Within r2SCAN, the 99Ru Mössbauer spectrum of LaRu2IrB2 (space group Cmmm) is found to have an isomer shift against Ru metal (Ru) of -0.24 mm/s, a quadrupole coupling (Ru) of 0.45 mm/s, a field gradient Vzz (Ru) of 5.75 ×10²¹ V/m² and a field gradient's asymmetry (Ru) of 0.39.

Within the study of a defect (r²SCAN, against HSE06's band edges), the point defect Li(i) in tetragonal AgCuHgSnSe4 (space group I-4) is found to have a defect's formation energy in mid-gap, under the growth that favours it of 0.24 eV and an interstitial's formation energy in mid-gap, from its element of -1.80 eV.

Within PBEsol, tetragonal HfGeO4 (space group I-4m2) (remark: doubtful) is found to have a hole mass (harmonic mean over directions) of 3.762 m_e.

BaSeS (space group Cmcm) was studied in r²SCAN+rVV10, where its exfoliation energy equals 23.2 meV/Å², its exfoliation energy equals 74 meV/atom, its exfoliation energy from a better stacking equals 24.2 meV/Å² and its layer ionisation energy equals 5.00 eV.

Holes in trigonal Ba2SrTe3 (space group P-3m1) was studied in r²SCAN + spin-orbit coupling, where its Seebeck coefficient at 900 K (doping 1e+18 per cm³) equals 628 μV/K, its Seebeck coefficient at 900 K (doping 1e+19 per cm³) equals 430 μV/K, its Seebeck coefficient at 900 K (doping 1e+20 per cm³) equals 239 μV/K and its Seebeck coefficient at 900 K (doping 1e+21 per cm³) equals 95 μV/K.

Within r2SCAN, trigonal NbW3Fe8 (space group P3m1) is found to have a magnetisation of 1.52 T and a spin polarisation at Fermi level of 4 %.

monoclinic Ag2CuGa2 (space group C2/m) was studied in r2SCAN, where its density of states within about 0.2 eV of the Fermi level equals 0.281 states/eV per atom.

Within PET-OMAD-S (machine-learned potential), tetragonal Rb2ZnGeSe4 (space group P4_2/mcm) is found to have a bulk modulus of 28 GPa.

Tb2Ru2O7 (space group Fd-3m) was studied in r2SCAN, where its distance to the next valence band of its spin equals 0.00 eV.

Within r²SCAN+rVV10, the (101) surface of BeSnSb2 (space group I-42d) (ending in Sb over Be) is found to have a work function of 5.0 eV.

bilayer LaBr2 was studied in r²SCAN+rVV10, where its work of separation equals 0.193 J/m², its shear stiffness equals 10.6 GPa/nm and its gap between the layers' outermost nuclei equals 3.09 Å.

Within PBEsol, orthorhombic InGa5P6 (space group Pmm2) is found to have a longitudinal speed of sound in a polycrystal of 5.825 km/s, a transverse speed of sound in a polycrystal of 3.357 km/s and an elastic Debye temperature of 402.8 K.